Simulation summary

Calculations on hexagonal Zr6FeTe2 [P-62m] with PET-OMat-S (machine-learned potential) yield a unit cell volume (9 atoms) of 191.6 Å³.
Calculations on fluorite-type cobalt disilicide with PBEsol yield a unit cell volume of 149.9 Å³, a number of formula units Z of 4 and a volume per atom of 12.49 Å³.
Calculations on hexagonal CaPt2Si [P6222] with r²SCAN yield a unit cell volume (12 atoms) of 231.5 Å³.
With r²SCAN, we obtain for orthorhombic Hf2NbTiN4 [Pmm2] a unit cell volume of 87.48 Å³, a number of atoms in the cell of 8 and a volume per atom of 10.93 Å³.
With PET-OMat-S (machine-learned potential), we obtain for cubic ScMn2 [Fd-3m] a unit cell volume (24 atoms) of 335.7 Å³.
With PBEsol, we obtain for tetragonal plutonium [I4/mmm] (remark: doubtful) a unit cell volume (2 atoms) of 39.29 Å³.
With HISS, we obtain for hexagonal Au3Ag2In [P-6m2] a unit cell volume (Z = 1) of 110.7 Å³.
With r²SCAN, we obtain for cubic Sc6In2N [Fm-3m] a unit cell volume of 730.4 Å³ and a number of formula units Z of 4.